{"formula": "CMo2", "sg": "P-3m1", "xc": "MACE-MPA-0 (machine-learned potential)", "volume of the conventional unit cell [Å³]": 37.09, "number of atoms in the cell": 3}
{"formula": "epsilon-Cu3Sn", "sg": "Pmmn, no. 59", "xc": "PET-OMat-S (machine-learned potential)", "cell volume V [Å³]": 115.8, "number of atoms in the cell": 8}
{"formula": "Co-Pd compound Co5Pd3", "sg": "P-6m2, no. 187", "xc": "PET-OMat-S (machine-learned potential)", "unit-cell volume (8 atoms) [Å³]": 101.8}
{"formula": "zirconium nickel germanide (ZrNiGe2)", "sg": "Pbam, no. 55", "xc": "r2SCAN meta-GGA", "unit cell volume [Å³]": 746.4, "number of formula units Z": 12, "volume per atom [Å³]": 15.55}
{"formula": "barium copper chromium arsenide (BaCuCrAs2)", "sg": "I-4m2, no. 119", "xc": "r2SCAN meta-GGA", "unit cell volume [Å³]": 220.7, "number of atoms in the cell": 10}
{"formula": "CdMnSeTe", "sg": "R-3m, no. 166", "xc": "DFT-LDA", "conventional cell volume (hexagonal axes) [Å³]": 500.2, "number of formula units Z": 6}
{"formula": "2H-SnS2", "sg": "P-3m1", "xc": "r2SCAN+D3(BJ)-ATM", "cell volume V (3 atoms) [Å³]": 69.73, "volume per atom [Å³]": 23.24}
{"formula": "Ga4Te3S", "sg": "Cmmm, no. 65", "xc": "DFT (PBE)", "volume of the unit cell (32 atoms) [Å³]": 873.3}
{"formula": "barium tantalum oxide (BaTaO3)", "sg": "Pm-3m, no. 221", "xc": "DFT (PBE)", "unit cell volume (5 atoms) [Å³]": 69.70, "volume per atom [Å³]": 13.94}
{"formula": "scandium indium gallium nitride (Sc3In2GaN6)", "sg": "Amm2, no. 38", "xc": "HSE06 hybrid DFT", "cell volume [Å³]": 275.1, "number of atoms in the cell": 24}
{"formula": "AgSO4", "sg": "Ibam", "xc": "r2SCAN meta-GGA", "unit cell volume (Z = 4) [Å³]": 327.8}
{"formula": "Ca2YRe2Co2Si4", "sg": "I-4m2", "xc": "r2SCAN meta-GGA", "conventional cell volume (Z = 2) [Å³]": 397.3, "volume per atom [Å³]": 18.06}
{"formula": "h-BN", "xc": "GFN1-xTB (tight binding)", "cell volume (4 atoms) [Å³]": 36.76}
{"formula": "Hf-Cu-Ga compound HfCuGa", "sg": "P-6m2, no. 187", "xc": "HSE06 hybrid DFT", "cell volume (6 atoms) [Å³]": 98.02}
{"formula": "W-Mo compound W5Mo", "sg": "P-3m1, no. 164", "xc": "r2SCAN+SOC", "unit cell volume (Z = 1) [Å³]": 95.24}
{"formula": "PbBe7S5Se3", "sg": "P3m1, no. 156", "xc": "r2SCAN+SOC", "volume of the conventional unit cell [Å³]": 275.6, "number of formula units Z": 1, "volume per atom [Å³]": 17.22}
{"formula": "W", "xc": "DFT (PBE)", "volume of the unit cell [Å³]": 32.04, "number of atoms in the cell": 2}
{"formula": "Pd-Pt-In compound PdPtIn2", "sg": "Immm, no. 71", "xc": "HSE06 hybrid DFT", "unit cell volume [Å³]": 140.3, "number of formula units Z": 2}
{"formula": "Mo4Te5S3", "sg": "Cm, no. 8", "xc": "rVV10", "unit-cell volume [Å³]": 566.7, "number of atoms in the cell": 24}
{"formula": "Mo-W compound MoW", "sg": "Cmmm, no. 65", "xc": "DFT (PBE)", "unit cell volume [Å³]": 63.77, "number of formula units Z": 2}
{"formula": "Al4GaP2As3", "sg": "Cm, no. 8", "xc": "PET-OMAD-S+D3(BJ) (machine-learned potential)", "cell volume V [Å³]": 424.6, "number of formula units Z": 2}
{"formula": "CrP2O7", "sg": "P21, no. 4", "xc": "r2SCAN+U", "unit cell volume [Å³]": 247.2, "number of atoms in the cell": 20, "volume per atom [Å³]": 12.36}
{"formula": "Ni-Ag-In-Bi compound Ni3AgIn2Bi", "sg": "Cm, no. 8", "xc": "MACE-MPA-0 (machine-learned potential)", "volume of the conventional unit cell [Å³]": 258.6, "number of formula units Z": 2, "volume per atom [Å³]": 18.47}
{"formula": "strontium aluminum germanide (SrAl2Ge2)", "sg": "P-3m1, no. 164", "xc": "PET-MAD-S 1.6 (machine-learned potential)", "unit cell volume (5 atoms) [Å³]": 116.0}
{"formula": "HfZr3Os4", "sg": "I4/mmm", "xc": "r2SCAN meta-GGA", "volume of the unit cell (16 atoms) [Å³]": 278.6}
{"formula": "Be6Te5Se", "sg": "Cm", "xc": "DFT (PBE)", "cell volume V [Å³]": 522.8, "number of atoms in the cell": 24}
{"formula": "Ti-Ag compound TiAg", "sg": "P4/nmm, no. 129", "xc": "PET-OMat-S (machine-learned potential)", "conventional cell volume [Å³]": 68.75, "number of atoms in the cell": 4}
{"formula": "tetragonal zircon BiVO4", "xc": "revTPSS", "cell volume V (Z = 4) [Å³]": 347.9}
{"formula": "monoclinic As2Se3", "sg": "P21/c", "xc": "r2SCAN+D4", "cell volume V [Å³]": 578.0, "number of formula units Z": 4}
{"formula": "cadmium chromium telluride (CdCrTe2)", "sg": "R3m, no. 160", "xc": "DFT (PBEsol)", "cell volume (hexagonal axes, Z = 3) [Å³]": 373.9}
{"formula": "rock-salt LaSe", "xc": "r2SCAN+D3(BJ)-ATM", "volume of the unit cell (8 atoms) [Å³]": 224.9}
{"formula": "barium palladium gallium germanide (BaPdGaGe2)", "sg": "Fmm2, no. 42", "xc": "r2SCAN meta-GGA", "cell volume V [Å³]": 437.3, "number of atoms in the cell": 20}